First-principles data

According to PET-OMat-S (machine-learned potential), Rh3CoRu3Ti (Pmm2) has a volume of the unit cell of 109.7 Å³ and a number of atoms in the cell of 8. At the rev-vdW-DF2 level, C4FeO4 (Ibam, No. 72) shows a volume of the unit cell (36 atoms) of 505.6 Å³ and a volume per atom of 14.05 Å³. According to PET-OMAD-S (machine-learned potential), La2Sb (I4/mmm, No. 139) has a volume of the unit cell of 380.5 Å³ and a number of atoms in the cell of 12. According to r2SCAN, B2C2Y (P4/mbm, No. 127) has a volume of the unit cell (10 atoms) of 101.9 Å³. According to r2SCAN+rVV10, Cl6HPa (P-1, No. 2) has a volume of the unit cell of 210.2 Å³, a number of formula units Z of 1 and a volume per atom of 26.28 Å³. According to BEEF-vdW, GaNi2Ti (P4/mmm, No. 123) has a volume of the unit cell of 52.91 Å³, a number of formula units Z of 1 and a volume per atom of 13.23 Å³. According to PBEsol, Ag3Ga2InSe6 (C2/m, No. 12) has a volume of the unit cell of 487.9 Å³ and a number of formula units Z of 2. At the rev-vdW-DF2 level, Ge2PbSe2Te2 (C2/m, No. 12) shows a volume of the unit cell of 415.3 Å³ and a number of formula units Z of 2. At the PBE+D3 level, Ca4PrO(BO3)3 (Cm) shows a volume of the unit cell (Z = 2) of 462.2 Å³ and a volume per atom of 12.84 Å³. At the r2SCAN level, filled skutterudite LaFe4As12 (Im-3) shows a volume of the unit cell of 573.2 Å³ and a number of atoms in the cell of 34. According to rev-vdW-DF2, ScGe2SbSe5 (P3m1) has a volume of the unit cell of 217.1 Å³, a number of atoms in the cell of 9 and a volume per atom of 24.12 Å³. According to HSE12, C2LaTa (R-3m, No. 166) has a volume of the unit cell (hexagonal axes, 12 atoms) of 173.7 Å³ and a volume per atom of 14.48 Å³. At the OFR2 level, Al3Ni2Ti (P4/mmm, No. 123) shows a volume of the unit cell of 78.25 Å³ and a number of formula units Z of 1. According to PBE, CTi (P63/mmc, No. 194) has a volume of the unit cell of 48.55 Å³, a number of formula units Z of 2 and a volume per atom of 12.14 Å³. At the LDA level, Hf3InN4 (Pm-3m, No. 221) shows a volume of the unit cell (8 atoms) of 92.29 Å³. According to MS2, HfN2Pb (P4/nmm, No. 129) has a volume of the unit cell of 127.1 Å³ and a number of atoms in the cell of 8.